DFT results

r²SCAN+rVV10 gives WMo2Te6 [C2/m] (+2.4% biaxial strain in the (001) plane) a longest distance from Mo to its first shell of neighbours of 3.114 Å and a strain normal to the (001) plane of -1.217 %.